When BaSr2F6 [I4/mmm, #139] is calculated with r²SCAN, the percent change in lattice parameter a per 1% change in volume is 0.35 and the percent c-axis strain at 1% volumetric strain is 0.30.
We ran optB88-vdW on Zr2CoNiSb2 [P-4m2, #115] (cell parameters taken from Zr2CoNiBi2) and found that its density of states within about 0.2 eV of the Fermi energy is 0.505 states/eV per atom.
We ran r²SCAN on NaGaCr2O8 [C2/m, #12] and found that its closest Cr–O contact distance is 1.59 Å, its closest Ga–O contact distance is 1.96 Å and its closest Na–O contact distance is 2.42 Å.
When VSe2 [Fmm2] is calculated with r²SCAN+rVV10, the net spin moment is 0.0 Bohr magnetons per atom.
When Y3Mn2Fe7 [R-3m, #166] is calculated with r²SCAN, the yttrium 4d occupation number per atom is 2.4, the occupied Y 4d band centre relative to E_F is -1.85 eV, the manganese 3d occupation number per atom is 5.7, the occupied Mn 3d band centre relative to E_F is -2.24 eV, the iron 3d occupation number per atom is 6.7 and the occupied Fe 3d band centre relative to E_F is -2.26 eV.
We ran r²SCAN+rVV10 on La5Au2O2 [Fmmm, #69] and found that its La 5d partial density of states at the Fermi level per eV per La atom is 0.73, its La 4f partial density of states at the Fermi level per eV per La atom is 0.074, its Au 5d partial density of states at the Fermi level per eV per Au atom is 0.071 and its O 2p partial density of states at the Fermi level per eV per O atom is 0.030.
We ran r²SCAN on ordered Sn0.25Ge0.75 [P-4m2, #115] and found that its Sn 5s partial density of states at the Fermi level per eV per Sn atom is 0.00, its Sn 5p partial density of states at the Fermi level per eV per Sn atom is 0.020, its Ge 4s partial density of states at the Fermi level per eV per Ge atom is 0.005 and its Ge 4p partial density of states at the Fermi level per eV per Ge atom is 0.019.
We ran HSE06 with spin-orbit coupling where it matters, over all directions on ordered Ga0.75Al0.25N [Pm, #6] and found that its CBM effective mass is 0.24 m₀.
We ran r²SCAN on C15 TbMn2 [Fd-3m, #227] and found that its imaginary dielectric function ε_2 (interband only) at 0.5 eV is 46, its imaginary dielectric function ε_2 (interband only) at 0.75 eV is 40, its imaginary dielectric function ε_2 (interband only) at 1 eV is 36, its imaginary dielectric function ε_2 (interband only) at 1.25 eV is 33, its imaginary dielectric function ε_2 (interband only) at 1.5 eV is 30 and its imaginary dielectric function ε_2 (interband only) at 2 eV is 15.
We ran HSE06+D3(BJ) on C32H30O8S2 [P-1, #2] (pressurized to 2 GPa) and found that its calculated band gap is 1.2 eV.
When CaAg2SnBr6 [R-3, #148] is calculated with r²SCAN+rVV10, the average Bader volume per Ag atom is 19.8 Å3, the average Bader volume per Ca atom is 13.7 Å3, the average Bader volume per Sn atom is 22.9 Å3 and the average Bader volume per Br atom is 36.5 Å3.
When Ba2Sn2Bi [Cmmm] is calculated with r²SCAN+rVV10, the Bader partial charge averaged over Ba sites is 1.23 e, the Bader partial charge averaged over Sn sites is -0.72 e and the Bader partial charge averaged over Bi sites is -1.01 e.
When Mg6SiO8 [Fm-3m, #225] (for T = 600 K) is calculated with r²SCAN, the 3rd-order/2nd-order force ratio in percent for thermal displacements with classical statistics is 17, the Γ_4ph as a percentage of Γ_total for heat-carrying phonons is 7 and the wave-like tunneling share of κ_L in percent is 14.
We ran r²SCAN+rVV10 on Cu2HgSnTe2S2 [C2] and found that its rigidity modulus is 21.7 GPa, its Young's modulus E is 58.3 GPa, its ν is 0.34, its ρ is 6.33 g/cm3, its K is 61.3 GPa and its universal anisotropic index is 0.85.
When Sc2ZnAl [Fm-3m, #225] is calculated with r²SCAN+rVV10, the rigidity modulus is 53 GPa and the Young's modulus E is 132 GPa.
We ran r²SCAN with HSE06 band edges on a Sc2Pt/SiGe (110) Schottky junction (remark: this method failed its lab check) and found that its φ_Bn is 0.53 eV and its φ_Bp is 0.51 eV.
We ran r²SCAN with spin–orbit coupling on ordered CdTe0.5Se0.5 [I-42d, #122] (remark: The undoped crystal's own electrons and holes change the coefficient by 10 μV/K or more up to 10¹⁸ per cm³ at 900 K, and the second set's often at heavier doping and lower temperature too. Those values hang on the gap, and on giving electrons and holes the same relaxation time. r2SCAN usually makes a gap too narrow. HSE06 gives these bands a gap of 1.27 eV) and found that its S_a (undoped, 600 K) is -576 μV K⁻¹, its S_a (undoped, 900 K) is -383 μV K⁻¹, its thermopower S (undoped, c direction, 600 K) is -568 μV K⁻¹ and its thermopower S (undoped, c direction, 900 K) is -376 μV K⁻¹.
When the As self-interstitial in orthorhombic BaZn2As2 (growth conditions giving the lowest defect formation energy) is calculated with r²SCAN with HSE06 band edges, the formation energy at the VBM for charge state +1 is 2.19 eV, the formation energy at the VBM for charge state 0 is 2.67 eV and the formation energy at the VBM for charge state -1 is 2.74 eV.
When C7H13EuN2O12 [P-1, #2] is calculated with r²SCAN+rVV10, the 11 component of the elastic stiffness tensor in Voigt notation is 68.1 GPa, the 12 component of the elastic stiffness tensor in Voigt notation is 25.7 GPa, the 13 component of the elastic stiffness tensor in Voigt notation is 12.4 GPa, the 22 component of the elastic stiffness tensor in Voigt notation is 92.8 GPa, the 23 component of the elastic stiffness tensor in Voigt notation is 22.9 GPa and the 33 component of the elastic stiffness tensor in Voigt notation is 52.6 GPa.
When CsLiHgCl4 [P2_1/m, #11] is calculated with r²SCAN+rVV10, the formation energy per atom is -1.6 eV atom⁻¹.
We ran r²SCAN on Ca3MgCu3 [Cmcm, #63] and found that its EFG tensor eigenvalue V_zz for Mg is 1.50 ×10²¹ V/m², its EFG asymmetry parameter η at the Mg site is 0.01, its Mg quadrupolar coupling magnitude is 7.23 MHz and its highest Mg NQR frequency is 2.17 MHz.
When HfIr2Au [P4/mmm, #123] is calculated with r²SCAN, the DOS at the Fermi level is 0.78 per eV per atom.
When YPtAu2 [Cmcm, #63] is calculated with r²SCAN, the unscreened intraband plasma energy is 4.26 eV, the smallest principal value of unscreened ħω_p is 2.83 eV, the solar absorptance α_s (opaque) is 41 %, the light transmittance τ_v of a 10 nm layer is 25 %, the hyperbolic bandwidth is 0.00 eV and the avg. Im ε_inter for λ from 800 to 2500 nm is 34.
When CoNiZn2 [Cmmm, #65] is calculated with r²SCAN, the EFG tensor eigenvalue V_zz for Co is 5.49 ×10²¹ V/m², the EFG asymmetry parameter η at the Co site is 0.24, the Co quadrupolar coupling magnitude is 55.7 MHz, the highest Co NQR frequency is 11.9 MHz, the EFG tensor eigenvalue V_zz for Ni is 3.19 ×10²¹ V/m² and the EFG asymmetry parameter η at the Ni site is 0.01.